DFT results

According to r²SCAN, the lithium copper zinc silicide Li<sub>19</sub>Cu<sub>2</sub>Zn<sub>3</sub>Si<sub>8</sub> in R3m, rhombohedral has an ω<sub>p</sub>,mid/ω<sub>p</sub>,max (principal values) of 1, a solar absorptance of a flat surface of 54 %, a visible light transmission (VLT) at 10 nm film thickness of 45 %, a negative of the ratio of the real to the imaginary part of the permittivity at 633 nm of 0.00, a reflectance at 633 nm of 30 % and a polarization contrast in reflectance at 633 nm of 25 points.

At the r²SCAN level, the Ca-Au compound CaAu<sub>5</sub> in F-43m, cubic shows an ω<sub>p</sub>,mid/ω<sub>p</sub>,max (principal values) of 1, a solar absorptance of a flat surface of 38 %, a visible light transmission (VLT) at 10 nm film thickness of 28 %, a negative of the ratio of the real to the imaginary part of the permittivity at 633 nm of 0.48, a reflectance at 633 nm of 62 % and a polarization contrast in reflectance at 633 nm of 0 points.

At the r²SCAN level, the Ca-Mg-Au compound CaMg<sub>4</sub>Au<sub>2</sub> in P4<sub>2</sub>/mnm, tetragonal shows an ω<sub>p</sub>,mid/ω<sub>p</sub>,max (principal values) of 0.78, a solar absorptance of a flat surface of 23 %, a visible light transmission (VLT) at 10 nm film thickness of 28 %, a negative of the ratio of the real to the imaginary part of the permittivity at 633 nm of 1.33, a reflectance at 633 nm of 78 % and a polarization contrast in reflectance at 633 nm of 8 points.

According to r2SCAN+rVV10, the platinum telluride PtTe<sub>5</sub> in P-3m1, trigonal has an ω<sub>p</sub>,mid/ω<sub>p</sub>,max (principal values) of 1, a solar absorptance of a flat surface of 29 %, a visible light transmission (VLT) at 10 nm film thickness of 13 %, a negative of the ratio of the real to the imaginary part of the permittivity at 532 nm of 0.62, a reflectance at 532 nm of 71 % and a polarization contrast in reflectance at 532 nm of 3 points.

At the r²SCAN level, the barium palladium arsenide BaPd<sub>8</sub>As<sub>4</sub> in I4/m, tetragonal shows an ω<sub>p</sub>,mid/ω<sub>p</sub>,max (principal values) of 1, a solar absorptance of a flat surface of 41 %, a visible light transmission (VLT) at 10 nm film thickness of 36 %, a negative of the ratio of the real to the imaginary part of the permittivity at 633 nm of 0.46, a reflectance at 633 nm of 59 % and a polarization contrast in reflectance at 633 nm of 2 points.

At the r²SCAN level, NiCu3 in Cmmm shows an ω<sub>p</sub>,mid/ω<sub>p</sub>,max (principal values) of 1, a solar absorptance of a flat surface of 26 %, a visible light transmission (VLT) at 200 nm film thickness of 0.00 %, a negative of the ratio of the real to the imaginary part of the permittivity at 555 nm of 0.85, a reflectance at 555 nm of 67 % and a polarization contrast in reflectance at 555 nm of 0 points.

According to r²SCAN, the lithium nickel silicide Li<sub>2</sub>Ni<sub>12</sub>Si<sub>7</sub> in P-6, hexagonal has an ω<sub>p</sub>,mid/ω<sub>p</sub>,max (principal values) of 0.83, a solar absorptance of a flat surface of 40 %, a visible light transmission (VLT) at 10 nm film thickness of 23 %, a negative of the ratio of the real to the imaginary part of the permittivity at 633 nm of 0.12, a reflectance at 633 nm of 58 % and a polarization contrast in reflectance at 633 nm of 1 points.

According to r²SCAN, L21 Ru<sub>2</sub>CrSn (remark: only rough, in a semimetal) has an ω<sub>p</sub>,mid/ω<sub>p</sub>,max (principal values) of 0.80.

At the r²SCAN level, the holmium nickel antimonide HoNiSb<sub>2</sub> in P4/nmm, tetragonal shows an ω<sub>p</sub>,mid/ω<sub>p</sub>,max (principal values) of 1, a solar absorptance of a flat surface of 39 %, a visible light transmission (VLT) at 10 nm film thickness of 37 %, a negative of the ratio of the real to the imaginary part of the permittivity at 633 nm of 0.28, a reflectance at 633 nm of 49 % and a polarization contrast in reflectance at 633 nm of 29 points.